Calculated properties

Calculations on Ga2B2N3As (P3m1) (at 6 GPa) with mBEEF yield a density of states within about 0.2 eV of the Fermi level of 0.204 states/eV per atom.

Calculations on tetragonal Al2S3 (300 K) with r2SCAN yield a cubic forces at classical thermal displacements percent of harmonic of 16, a four phonon percent of heat carrying phonons scattering of 3 and a tunnelling percent of conductivity of 10.

Calculations on MgTaCo2 (Fm-3m) (on the lattice of MgTaIr2) with HSE06 yield a density of states within about 0.2 eV of the Fermi level of 0.476 states/eV per atom, a spin polarisation near the Fermi level of -14.52 % and a largest spin moment on one atom of 1.835 μB.

With r2SCAN, we obtain for AlSbO4 (#30) a quadrupole coupling size (Sb) of 161 MHz and a highest NQR line (Sb) of 47.0 MHz.

Calculations on W7Mo5 (#65) with r2SCAN yield an interband ε2 (3 eV) of 24 and an interband ε2 (5 eV) of 25.

With HSE06, we obtain for a vacancy of O next to interstitial H in Si2N2O (Cmc21) (remark: v_O–H_i(+3) is lower with its parts further apart) a binding energy (positive if they attract) (v_O(+2) + H_i(+1) → v_O–H_i(+3)) of -1.81 eV.

Calculations on electrons in Sr2CaAl2As4 (C2/m) with HSE06 + spin-orbit coupling yield a highest power factor over relaxation time (300 K) of 6.0 ×10¹⁰ W/(m K² s), a highest power factor over relaxation time (600 K) of 19 ×10¹⁰ W/(m K² s) and a highest power factor over relaxation time (900 K) of 37 ×10¹⁰ W/(m K² s).

With r2SCAN+rVV10, we obtain for AlICl6 (#4) a calculated least direct gap with spin-orbit coupling of 2.43 eV.